crystal, symmetry, case, functional, "δIS (Sn, rel. to CaSnO3 or SnO2) [mm/s]", tin quadrupole splitting Δ [mm/s], Vzz at the Sn nucleus [×10²¹ V/m²], quadrupole asymmetry parameter for tin
NiAs-type IrSn, "P6_3/mmc, #194", recoil-free γ-ray resonance absorption by tin-119, DFT (r2SCAN), 1.58, -0.49, 5.92, 0.00